Simulation summary

Crystal & Space group & Method & Remark & Result \\
\hline
O$_6$P$_4$ & I-4 & r2SCAN+rVV10 & - & total spin moment 0.00 μB per formula unit \\
NSiTi & Pmn2$_1$ & DFT (PBEsol) & another spin order may be lower & total magnetic moment 0.57 μB per formula unit \\
Nd8P4S3 & C2/m & r2SCAN+rVV10 & 4f moments left out & net magnetic moment 0.00 μB per formula unit \\
HoYCl$_6$ (holmium yttrium chloride) & F222 & r2SCAN+rVV10 & 4f moments left out & net moment per formula unit 0.00 μB \\
RbCdHfF$_7$ (rubidium cadmium hafnium fluoride) & Cmcm & r2SCAN meta-GGA & - & total spin moment per formula unit 0.00 μB \\
Mn$_7$Al$_2$ intermetallic & P-3m1 & BEEF-vdW & doubtful; another spin order may be lower & magnetic moment 2.26 μB/formula unit \\
Li$_2$BaSn intermetallic & Pmmn & r2SCAN+rVV10 & - & magnetic moment 0.00 μB per formula unit \\
Li$_3$Mo$_4$N$_3$O$_5$ & Cm & r2SCANh & - & total magnetic moment 0.00 μB per formula unit \\
Ni$_3$RhSe$_4$ (nickel rhodium selenide) & P-43m & r2SCAN meta-GGA & - & magnetic moment per formula unit 0.00 μB \\
K$_2$PbI$_4$ (potassium lead iodide) & Pbam & HSEsol & - & net magnetic moment 0.00 μB/formula unit \\
Mn2FeZnC & P4/mmm & vdW-DF2 & other calculations of this phase find no net moment & magnetic moment 6.04 μB/formula unit \\
KUF$_6$ (potassium uranium fluoride) & R-3 & DFT (PBEsol) & another spin order may be lower & net magnetisation per formula unit 1.00 μ_B \\
Co$_3$RhO$_8$ (cobalt rhodium oxide) & R-3m & rVV10 & another spin order may be lower & net moment per formula unit 1.97 μB \\
Sr$_2$TiVO$_6$ (strontium titanium vanadium oxide) & I4/mmm & r2SCAN+U & - & total spin moment 0.00 μB/formula unit \\
RhAuBi$_4$ intermetallic & P2$_1$/c & r2SCAN+rVV10 & - & magnetic moment per formula unit 0.00 μB \\
CrGa$_4$ intermetallic & Immm & DFT (PBE) & not the ground state & total moment μ$_{tot}$ 1.85 μB per formula unit \\